First-principles data

Calculations on the (001) face of ZnMgSi2P4 (space group I-4, #82) (a half layer of MgSi termination above 2 P, from the bulk band edges) with DFT-r2SCAN yield an E_vac − E_VBM of 4.75 eV.